1. Mo(110)/HfC(001) (rock salt structure) interface: r2SCAN+rVV10 work of separation 3.44 J/m², work of adhesion (at most twice the metal's surface energy) 3.44 J/m², contact angle 88.8 degrees, spacing 1.77 Å